First-principles data

We ran r²SCAN+rVV10 on Sb2Se3 (2L) (remark: this method failed a lab check: work of separation) and found that its work of separation is 0.307 J/m².